Calculated properties

bismuth indate (BiInO$_{3}$) (space group #161) by r2SCANh, of the electrons alone, at long wavelengths → n$_{max}$ − n$_{min}$ 0.065, refraction index 2.233